crystal	space group	method	remark	total spin moment [μB/formula unit]
trigonal Na2VF6	P-3m1, No. 164	PBE+D3(BJ)	another spin order may be lower	1.00
hexagonal Ce2AuZnSi2	P-6m2, No. 187	HSEsol	another spin order may be lower	2.88